DFT (LDA) predicts that Hg<sub>2</sub>SnPbAs<sub>4</sub> (I-42m) has a lowest optical phonon at the zone centre (negative if imaginary) of 20.97 cm⁻¹. hybrid DFT (HSE06) gives ZnFe(O<sub>2</sub>)F<sub>5</sub> (Imma) a calculated band gap of 4.61 eV. DFT (r2SCAN) predicts that FeNi<sub>2</sub>Pt<sub>6</sub> (P4<sub>2</sub>/mnm) has a states at the Fermi level of 0.60 per eV per atom. DFT (r2SCAN) predicts that ScZr<sub>2</sub>Ni<sub>2</sub> (C2/m) has a formation energy of -0.36 eV/atom.